Simulation summary

We ran Golden-rule ionisation rates on PBE orbitals with energies corrected to HSE06 on a 16-µm-thick wurtzite GaN drift layer doped at 4×10¹⁵ cm⁻³ and found that its minimum hole energy for impact ionisation is 4.49 eV.